Simulation summary

Within r2SCAN+U, Cr3CoO6 (space group R-3, rhombohedral) is found to have a unit cell volume (hexagonal axes, 60 atoms) of 565.2 Å³.
YScAuAg (space group P4mm) was studied in GGA-PBEsol, where its unit-cell volume (4 atoms) equals 83.35 Å³.
spinel trigermanium tetranitride was studied in CHGNet 0.3.0 (machine-learned potential), where its volume of the unit cell (56 atoms) equals 575.4 Å³.
Cr2BrCl4F (space group P1) was studied in r2SCAN+rVV10, where its conventional cell volume (Z = 1) equals 175.9 Å³.
Within r2SCAN meta-GGA, Gd3Sc3OsPd2 (space group P-62m) is found to have a conventional cell volume of 205.3 Å³ and a number of atoms in the cell of 9.
Within r2SCAN+rVV10, Ta2B2O11C2 (space group Cm, monoclinic) is found to have a unit cell volume (Z = 2) of 585.1 Å³ and a volume per atom of 17.21 Å³.
Y6Se9S2 (space group Pm, monoclinic) was studied in r2SCAN meta-GGA, where its cell volume V equals 395.8 Å³ and its number of formula units Z equals 1.
CaNd3ON3 (space group P4/mmm) was studied in GGA-PBE, where its conventional cell volume equals 133.3 Å³ and its number of atoms in the cell equals 8.
AlTlCs2F6 (space group Fm-3m, cubic) was studied in GGA-PBE, where its cell volume V (40 atoms) equals 782.8 Å³.
Within r2SCAN+rVV10, NiSiTe (space group P213) is found to have a conventional cell volume of 208.6 Å³ and a number of formula units Z of 4.
AlZnRhZr (space group F-43m, cubic) was studied in r2SCAN meta-GGA, where its unit cell volume (16 atoms) equals 253.3 Å³.
PbHgSeTe (space group P63mc) was studied in PBEsol+D3(BJ), where its unit cell volume (Z = 2) equals 266.4 Å³ and its volume per atom equals 33.30 Å³.
Within HSEsol, CrB-type yttrium monosilicide (space group Cmcm, orthorhombic) is found to have a unit cell volume of 168.6 Å³ and a number of atoms in the cell of 8.
PrCsS2 (space group P63/mmc, hexagonal) was studied in r2SCAN+rVV10, where its cell volume (Z = 2) equals 250.6 Å³.
Within optB86b-vdW, InAlTeSe (space group R3m) is found to have a unit cell volume (hexagonal axes) of 361.7 Å³, a number of formula units Z of 3 and a volume per atom of 30.14 Å³.
Within GGA-PBE, hcp rhenium is found to have a unit-cell volume of 29.90 Å³, a number of atoms in the cell of 2 and a volume per atom of 14.95 Å³.